Simulation summary

DFT (LDA) gives Sc2Os3Co (R-3m) a magnetic moment of 0.02 μB per formula unit.
DFT (r2SCAN) gives Mg2PtAs (P63/mmc) a magnetic moment per formula unit of 0.00 μB.
hybrid DFT (HSE06) predicts that Bi3ScO6 (R-3) has a magnetic moment of 0.00 μB per formula unit.
PBE+D3 predicts that (C3NSCl3)2(Cl2) (P-1) has a total magnetic moment of 0.00 μB/formula unit.
DFT-PBEsol gives NaMgTiTaO6 (P21) a net moment per formula unit of 0.00 μB.
vdW-DF3-opt2 gives spinel MnCr2S4 (Fd-3m) a net magnetic moment of 1.00 μB/formula unit.
hybrid DFT (HSE06) gives Al3BS2 (P63/mmc) a total spin moment of 0.00 μB/formula unit.
DFT-PBE gives MgMn6Al2GaAs3 (P-6m2) (remark: another spin order may be lower) a total spin moment of 12.49 μB per formula unit.
r²SCAN+U predicts that CaFeO(AsO4) (C2/c) has a total magnetic moment of 0.00 μB per formula unit.
HSEsol gives CsCa4P3 (P4/mmm) a total magnetic moment of 0.00 μB per formula unit.
DFT (r2SCAN) predicts that ZnRhIO6 (P312) has a net magnetic moment of 0.00 μB per formula unit.
BLYP predicts that Fe6Cu3PdNi2 (P4/mmm) (remark: another spin order may be lower) has a total magnetic moment of 17.52 μB/formula unit.